DFT results

| Crystal | Space group | Functional | Result | lab value |
|---|---|---|---|---|
| Rb5F6 | C2/m, No. 12 | DFT-r2SCAN | charge-current spin polarization Pj -100 % | - |
| skippenite (Bi2TeSe2) | - | r²SCAN+rVV10 | convex hull distance ΔE_hull 41 meV per atom; E_coh 2.95 eV per atom; ρ 7.55 g/cm3; formation enthalpy with spin-orbit coupling -0.252 eV per atom | density 7.94 g/cm³ (tetradymite structure, from X-ray cell), formation enthalpy -128 kJ/mol, or -0.265 eV/atom |